Calculated properties

Al0.34Sr0.27Si0.2Mg0.19O1.37 glass | HSE06 (remark: a learned potential made the glass) | calculated electronic gap counting tail states 4.894 eV
silicon strontium oxynitride glass (Si0.95Sr0.05O1.593N0.238) | HSE06 (remark: a learned potential made the glass) | calculated electronic gap counting tail states 4.739 eV
amorphous Si49Ta41Ti10 oxide | HSE06 (remark: a learned potential made the glass) | calculated electronic gap counting tail states 4.941 eV
amorphous Si76Al24 oxynitride with 32% N | HSE06 (remark: a learned potential made the glass) | calculated electronic gap counting tail states 4.915 eV
silicon strontium magnesium oxynitride glass (Si0.65Sr0.18Mg0.17O1.414N0.157) | HSE06 (remark: a learned potential made the glass) | calculated electronic gap counting tail states 4.582 eV
magnesium silicon lanthanum oxynitride glass (Mg0.49Si0.43La0.08O1.3N0.113) | HSE06 (remark: a learned potential made the glass) | calculated electronic gap counting tail states 4.578 eV
amorphous Si66Mg34 oxide | HSE06 (remark: a learned potential made the glass) | calculated electronic gap counting tail states 5.552 eV